AgCu6Pt5 in #65 by r2SCAN -> mean Bader basin volume (Pt) 17.3 Å³, mean Bader basin volume (Cu) 10.3 Å³, mean Bader basin volume (Ag) 14.7 Å³
Ti2SiSb3 in P-4m2 by r2SCAN -> mean Bader basin volume (Ti) 11.2 Å³, mean Bader basin volume (Si) 18.6 Å³, mean Bader basin volume (Sb) 26.0 Å³
Mg2YbSb2 in #164 by r2SCAN+rVV10 -> mean Bader basin volume (Yb) 18.7 Å³, mean Bader basin volume (Mg) 7.5 Å³, mean Bader basin volume (Sb) 51.9 Å³
In3Pt4Sr2Ge in #115 by r2SCAN -> mean Bader basin volume (Sr) 19.2 Å³, mean Bader basin volume (Pt) 27.5 Å³, mean Bader basin volume (In) 19.4 Å³, mean Bader basin volume (Ge) 19.6 Å³
Cu2NiY6 in #71 by r2SCAN -> mean Bader basin volume (Y) 22.0 Å³, mean Bader basin volume (Ni) 36.0 Å³, mean Bader basin volume (Cu) 27.0 Å³
AsOCl (arsenic(III) oxychloride) in #14 by r2SCAN+rVV10 -> mean Bader basin volume (As) 17.6 Å³, mean Bader basin volume (O) 15.2 Å³, mean Bader basin volume (Cl) 31.8 Å³
Sn2PbCaS4 in #10 by r2SCAN+rVV10 -> mean Bader basin volume (Ca) 13.7 Å³, mean Bader basin volume (Pb) 24.0 Å³, mean Bader basin volume (Sn) 22.2 Å³, mean Bader basin volume (S) 28.7 Å³
Pt6CoMo in #12 by r2SCAN -> mean Bader basin volume (Mo) 12.0 Å³, mean Bader basin volume (Co) 10.1 Å³, mean Bader basin volume (Pt) 16.1 Å³